Calculated properties

According to r2SCAN+rVV10, for one domain at 0 K, chalcopyrite lithium aluminum ditelluride has a size of the longitudinal piezoelectric coefficient d along c of 0.0 pC/N.